Ni4N in Pm-3m, no. 221 by vdW-DF-C09 => unit cell volume (Z = 1) 50.05 Å³